Computed values

manganese oxide (Mn4O7) (P-1, triclinic)
functional: r2SCAN+U shifted to the HSE06 gap
calculated onset above band gap: 0.07 eV
onset of direct absorption at 10 per μm: 1.40 eV
direct absorption at 589 nm: 33 per μm
efficiency of an ideal solar cell 0.5 μm thick by direct absorption: 30.7 %

ThH2S (Pmmn, orthorhombic)
functional: r2SCAN shifted to the HSE06 gap
calculated onset above band gap: 0.45 eV
onset of direct absorption at 10 per μm: 3.57 eV
direct absorption at 589 nm: 0.00 per μm
efficiency of an ideal solar cell 0.5 μm thick by direct absorption: 5.0 %

indium arsenide (InAs) (P42/mnm, tetragonal)
functional: r2SCAN+rVV10 shifted to the HSE06 gap
calculated onset above band gap: 0.09 eV
onset of direct absorption at 10 per μm: 2.29 eV
direct absorption at 589 nm: 8.2 per μm
efficiency of an ideal solar cell 0.5 μm thick by direct absorption: 15.8 %

CsCo4Cl8 (P3)
functional: r2SCAN+U+rVV10 shifted to the HSE06 gap
calculated onset above band gap: 0.00 eV
onset of direct absorption at 10 per μm: 0.73 eV
direct absorption at 589 nm: 0.00 per μm
efficiency of an ideal solar cell 0.5 μm thick by direct absorption: 11.3 %

C9H7N3 (P-1, triclinic)
functional: r2SCAN+rVV10 shifted to the HSE06 gap
calculated onset above band gap: 0.25 eV
onset of direct absorption at 10 per μm: 2.91 eV
direct absorption at 589 nm: 0.00 per μm
efficiency of an ideal solar cell 0.5 μm thick by direct absorption: 5.5 %

K4PdAs2S8 (P-1)
functional: r2SCAN+rVV10 shifted to the HSE06 gap
calculated onset above band gap: 0.22 eV
onset of direct absorption at 10 per μm: 3.51 eV
direct absorption at 589 nm: 0.00 per μm
efficiency of an ideal solar cell 0.5 μm thick by direct absorption: 5.1 %

Na2SmSbS4 (P2/m, monoclinic)
functional: r2SCAN shifted to the HSE06 gap
remark: 4f levels left out
calculated onset above band gap: 0.36 eV
onset of direct absorption at 10 per μm: 3.07 eV
direct absorption at 589 nm: 0.00 per μm
efficiency of an ideal solar cell 0.5 μm thick by direct absorption: 12.1 %

KSc2InS4 (P-6m2)
functional: r2SCAN shifted to the HSE06 gap
calculated onset above band gap: 1.05 eV
onset of direct absorption at 10 per μm: 2.97 eV
direct absorption at 589 nm: 0.00 per μm
efficiency of an ideal solar cell 0.5 μm thick by direct absorption: 3.7 %

KPHSe3 (C2/m, monoclinic)
functional: r2SCAN+rVV10 shifted to the HSE06 gap
calculated onset above band gap: 0.59 eV
onset of direct absorption at 10 per μm: 3.15 eV
direct absorption at 589 nm: 0.080 per μm
efficiency of an ideal solar cell 0.5 μm thick by direct absorption: 11.1 %

terbium rhenium oxide (Tb3ReO7) (Amm2, orthorhombic)
functional: r2SCAN shifted to the HSE06 gap
remark: 4f levels left out
calculated onset above band gap: 0.06 eV
onset of direct absorption at 10 per μm: 2.63 eV
direct absorption at 589 nm: 2.5 per μm
efficiency of an ideal solar cell 0.5 μm thick by direct absorption: 21.8 %

intermetallic Rb3NaAu2Bi2 (Pm, monoclinic)
functional: r2SCAN shifted to the HSE06 gap + spin-orbit coupling
calculated onset above band gap: 0.51 eV
onset of direct absorption at 10 per μm: 1.67 eV
direct absorption at 589 nm: 29 per μm
efficiency of an ideal solar cell 0.5 μm thick by direct absorption: 18.0 %

Fe2GeI8 (C2/m, monoclinic)
functional: r2SCAN+U+rVV10 shifted to the HSE06 gap
calculated onset above band gap: 0.03 eV
onset of direct absorption at 10 per μm: 2.02 eV
direct absorption at 589 nm: 12 per μm
efficiency of an ideal solar cell 0.5 μm thick by direct absorption: 27.4 %

cesium titanium bromide (Cs3Ti2Br9) (Cmc21, orthorhombic)
functional: r2SCAN+U+rVV10 shifted to the HSE06 gap
calculated onset above band gap: 0.17 eV
onset of direct absorption at 10 per μm: 3.84 eV
direct absorption at 589 nm: 0.00 per μm
efficiency of an ideal solar cell 0.5 μm thick by direct absorption: 7.7 %

lead gallium bromide (PbGa2Br4) (Cmmm, orthorhombic)
functional: r2SCAN shifted to the HSE06 gap + spin-orbit coupling
calculated onset above band gap: 0.58 eV
onset of direct absorption at 10 per μm: 3.15 eV
direct absorption at 589 nm: 1.4 per μm
efficiency of an ideal solar cell 0.5 μm thick by direct absorption: 16.4 %

thallium manganese bromide (TlMnBr4) (P-1, triclinic)
functional: r2SCAN+U+rVV10 shifted to the HSE06 gap
calculated onset above band gap: 0.24 eV
onset of direct absorption at 10 per μm: 1.64 eV
direct absorption at 589 nm: 13 per μm
efficiency of an ideal solar cell 0.5 μm thick by direct absorption: 24.7 %

CaSc2Te4 (P2/m)
functional: r2SCAN shifted to the HSE06 gap + spin-orbit coupling
calculated onset above band gap: 0.94 eV
onset of direct absorption at 10 per μm: 2.00 eV
direct absorption at 589 nm: 14 per μm
efficiency of an ideal solar cell 0.5 μm thick by direct absorption: 9.3 %

calcium ruthenium oxide (CaRuO4) (Pbcn, orthorhombic)
functional: r2SCAN shifted to the HSE06 gap
calculated onset above band gap: 0.04 eV
onset of direct absorption at 10 per μm: 2.24 eV
direct absorption at 589 nm: 0.00 per μm
efficiency of an ideal solar cell 0.5 μm thick by direct absorption: 18.7 %

orthorhombic perovskite PrRuO3
functional: r2SCAN shifted to the HSE06 gap
remark: 4f levels left out
calculated onset above band gap: 0.11 eV
onset of direct absorption at 10 per μm: 1.91 eV
direct absorption at 589 nm: 35 per μm
efficiency of an ideal solar cell 0.5 μm thick by direct absorption: 25.7 %

Cu3ScS3 (R-3)
functional: r2SCAN shifted to the HSE06 gap
calculated onset above band gap: 0.33 eV
onset of direct absorption at 10 per μm: 2.57 eV
direct absorption at 589 nm: 0.00 per μm
efficiency of an ideal solar cell 0.5 μm thick by direct absorption: 14.0 %

C7H8AgN3O4 (P-1)
functional: r2SCAN+rVV10 shifted to the HSE06 gap
calculated onset above band gap: 0.00 eV
onset of direct absorption at 10 per μm: 2.57 eV
direct absorption at 589 nm: 0.00 per μm
efficiency of an ideal solar cell 0.5 μm thick by direct absorption: 12.1 %

TlCo(SO4)2 (C2/m, monoclinic)
functional: r2SCAN+U shifted to the HSE06 gap
calculated onset above band gap: 0.05 eV
onset of direct absorption at 10 per μm: 2.55 eV
direct absorption at 589 nm: 0.00 per μm
efficiency of an ideal solar cell 0.5 μm thick by direct absorption: 14.6 %

actinium silver mercury fluoride (AcAgHg2F8) (I-4m2, tetragonal)
functional: r2SCAN shifted to the HSE06 gap
calculated onset above band gap: 1.10 eV
onset of direct absorption at 10 per μm: 5.65 eV
direct absorption at 589 nm: 0.00 per μm
efficiency of an ideal solar cell 0.5 μm thick by direct absorption: 2.4 %

V(PO4)Cl (C2/c)
functional: r2SCAN+U shifted to the HSE06 gap
calculated onset above band gap: 0.08 eV
onset of direct absorption at 10 per μm: 3.15 eV
direct absorption at 589 nm: 0.00 per μm
efficiency of an ideal solar cell 0.5 μm thick by direct absorption: 7.1 %

orthorhombic SiP2 (Pbam, orthorhombic)
functional: r2SCAN+rVV10 shifted to the HSE06 gap
calculated onset above band gap: 0.32 eV
onset of direct absorption at 10 per μm: 3.10 eV
direct absorption at 589 nm: 0.48 per μm
efficiency of an ideal solar cell 0.5 μm thick by direct absorption: 16.3 %

calcium ruthenium fluoride (CaRuF5) (C2/c, monoclinic)
functional: r2SCAN shifted to the HSE06 gap
calculated onset above band gap: 0.02 eV
onset of direct absorption at 10 per μm: 4.10 eV
direct absorption at 589 nm: 0.00 per μm
efficiency of an ideal solar cell 0.5 μm thick by direct absorption: 3.7 %

palladium scandium neptunium oxide (PdSc2NpO8) (Cmmm, orthorhombic)
functional: r2SCAN shifted to the HSE06 gap
calculated onset above band gap: 0.53 eV
onset of direct absorption at 10 per μm: 3.84 eV
direct absorption at 589 nm: 0.00 per μm
efficiency of an ideal solar cell 0.5 μm thick by direct absorption: 8.2 %

AuAt (C2/m, monoclinic)
functional: r2SCAN+rVV10 shifted to the HSE06 gap
calculated onset above band gap: 0.58 eV
onset of direct absorption at 10 per μm: 2.53 eV
direct absorption at 589 nm: 3.7 per μm
efficiency of an ideal solar cell 0.5 μm thick by direct absorption: 17.3 %

palladium fluoride (PdF5) (C2/c, monoclinic)
functional: r2SCAN+rVV10 shifted to the HSE06 gap
calculated onset above band gap: 0.04 eV
onset of direct absorption at 10 per μm: 1.53 eV
direct absorption at 589 nm: 24 per μm
efficiency of an ideal solar cell 0.5 μm thick by direct absorption: 31.5 %

rubidium vanadium telluride (Rb4VTe4) (P42/nmc, tetragonal)
functional: r2SCAN+rVV10 shifted to the HSE06 gap
calculated onset above band gap: 0.07 eV
onset of direct absorption at 10 per μm: 2.19 eV
direct absorption at 589 nm: 1.4 per μm
efficiency of an ideal solar cell 0.5 μm thick by direct absorption: 18.4 %

BaAu(SeO3)2 (C2/c, monoclinic)
functional: r2SCAN shifted to the HSE06 gap
calculated onset above band gap: 0.04 eV
onset of direct absorption at 10 per μm: 2.36 eV
direct absorption at 589 nm: 0.00 per μm
efficiency of an ideal solar cell 0.5 μm thick by direct absorption: 5.2 %

strontium palladium platinum oxide (SrPdPtO6) (P312, trigonal)
functional: r2SCAN shifted to the HSE06 gap
calculated onset above band gap: 0.07 eV
onset of direct absorption at 10 per μm: 1.09 eV
efficiency of an ideal solar cell 0.5 μm thick by direct absorption: 29.5 %

lithium calcium cerium telluride (Li2CaCeTe4) (P2/m, monoclinic)
functional: r2SCAN shifted to the HSE06 gap + spin-orbit coupling
calculated onset above band gap: 0.55 eV
onset of direct absorption at 10 per μm: 1.80 eV
direct absorption at 589 nm: 25 per μm
efficiency of an ideal solar cell 0.5 μm thick by direct absorption: 17.7 %